Calculated properties

## HfTi3O8 (space group P-1)
r2SCAN meta-GGA results
S_vib(50 K): 8 J/(mol K)
S_vib(100 K): 37 J/(mol K)
S_vib(200 K): 118 J/(mol K)
S_vib(298 K): 194 J/(mol K)
S_vib(600 K): 370 J/(mol K)
S_vib(1000 K): 514 J/(mol K)

## SnBeAsP (space group No. 24)
r2SCAN meta-GGA results
S_vib(50 K): 9.6 J/(mol K)
S_vib(100 K): 30.8 J/(mol K)
S_vib(200 K): 71.2 J/(mol K)
S_vib(298 K): 102.4 J/(mol K)
S_vib(600 K): 166.0 J/(mol K)
S_vib(1000 K): 215.2 J/(mol K)

## methylammonium hexafluorosilicate (C2H12F6N2Si) (space group No. 58)
r2SCAN+rVV10 results
S_vib(50 K): 39 J/(mol K)
S_vib(100 K): 101 J/(mol K)
S_vib(200 K): 214 J/(mol K)
S_vib(298 K): 304 J/(mol K)
S_vib(600 K): 518 J/(mol K)
S_vib(1000 K): 722 J/(mol K)

## CuTiGe (space group No. 62)
r2SCAN meta-GGA results
S_vib(50 K): 6.3 J/(mol K)
S_vib(100 K): 25.5 J/(mol K)
S_vib(200 K): 62.7 J/(mol K)
S_vib(298 K): 89.4 J/(mol K)
S_vib(600 K): 139.5 J/(mol K)
S_vib(1000 K): 177.3 J/(mol K)

## Ni2PrB2C (space group No. 139)
r2SCAN meta-GGA results
S_vib(50 K): 7.2 J/(mol K)
S_vib(100 K): 31.2 J/(mol K)
S_vib(200 K): 82.2 J/(mol K)
S_vib(298 K): 124.2 J/(mol K)
S_vib(600 K): 213.0 J/(mol K)
S_vib(1000 K): 285.6 J/(mol K)

## SnCrF4 (space group No. 15)
r2SCAN+U results
S_vib(50 K): 19.2 J/(mol K)
S_vib(100 K): 55.8 J/(mol K)
S_vib(200 K): 121.8 J/(mol K)
S_vib(298 K): 171.6 J/(mol K)
S_vib(600 K): 268.8 J/(mol K)
S_vib(1000 K): 343.8 J/(mol K)

## AlMgGd3S7 (space group No. 173)
r2SCAN meta-GGA results
S_vib(50 K): 35 J/(mol K)
S_vib(100 K): 109 J/(mol K)
S_vib(200 K): 248 J/(mol K)
S_vib(298 K): 350 J/(mol K)
S_vib(600 K): 548 J/(mol K)
S_vib(1000 K): 698 J/(mol K)

## InMgAgSe3 (space group No. 8)
r2SCAN+rVV10 results
S_vib(50 K): 48.0 J/(mol K)
S_vib(100 K): 104.4 J/(mol K)
S_vib(200 K): 187.8 J/(mol K)
S_vib(298 K): 243.0 J/(mol K)
S_vib(600 K): 344.4 J/(mol K)
S_vib(1000 K): 420.0 J/(mol K)

## K6IBr5 (space group No. 12)
r2SCAN+rVV10 results
S_vib(50 K): 113 J/(mol K)
S_vib(100 K): 264 J/(mol K)
S_vib(200 K): 454 J/(mol K)
S_vib(298 K): 570 J/(mol K)
S_vib(600 K): 778 J/(mol K)
S_vib(1000 K): 930 J/(mol K)

## KGe3TaO9 (space group No. 188)
r2SCAN meta-GGA results
S_vib(50 K): 34 J/(mol K)
S_vib(100 K): 95 J/(mol K)
S_vib(200 K): 210 J/(mol K)
S_vib(298 K): 302 J/(mol K)
S_vib(600 K): 505 J/(mol K)
S_vib(1000 K): 672 J/(mol K)

## L12 Fe3Ga (space group Pm-3m)
r2SCAN meta-GGA results
S_vib(50 K): 5.2 J/(mol K)
S_vib(100 K): 27.6 J/(mol K)
S_vib(200 K): 75.2 J/(mol K)
S_vib(298 K): 110.0 J/(mol K)
S_vib(600 K): 176.8 J/(mol K)
S_vib(1000 K): 226.8 J/(mol K)

## Pb2(CO3)F2 (space group Pbcn)
r2SCAN meta-GGA results
S_vib(50 K): 36.8 J/(mol K)
S_vib(100 K): 92.8 J/(mol K)
S_vib(200 K): 176.8 J/(mol K)
S_vib(298 K): 235.2 J/(mol K)
S_vib(600 K): 352.0 J/(mol K)
S_vib(1000 K): 446.4 J/(mol K)

## ScCuF5 (space group No. 15)
r2SCAN meta-GGA results
S_vib(50 K): 12.6 J/(mol K)
S_vib(100 K): 45.5 J/(mol K)
S_vib(200 K): 112.7 J/(mol K)
S_vib(298 K): 166.6 J/(mol K)
S_vib(600 K): 277.2 J/(mol K)
S_vib(1000 K): 364.0 J/(mol K)

## NbNaSeS (space group No. 186)
r2SCAN meta-GGA results
S_vib(50 K): 6.4 J/(mol K)
S_vib(100 K): 28.8 J/(mol K)
S_vib(200 K): 75.6 J/(mol K)
S_vib(298 K): 110.0 J/(mol K)
S_vib(600 K): 176.4 J/(mol K)
S_vib(1000 K): 226.4 J/(mol K)

## lutetium titanate (Lu2Ti2O7) (space group No. 12)
r2SCAN meta-GGA results
S_vib(50 K): 18 J/(mol K)
S_vib(100 K): 62 J/(mol K)
S_vib(200 K): 151 J/(mol K)
S_vib(298 K): 226 J/(mol K)
S_vib(600 K): 389 J/(mol K)
S_vib(1000 K): 522 J/(mol K)

## black dioptase (copper metasilicate) (CuSiO3) (space group No. 148)
r2SCAN meta-GGA results
S_vib(50 K): 5.0 J/(mol K)
S_vib(100 K): 19.5 J/(mol K)
S_vib(200 K): 51.5 J/(mol K)
S_vib(298 K): 80.5 J/(mol K)
S_vib(600 K): 148.0 J/(mol K)
S_vib(1000 K): 206.5 J/(mol K)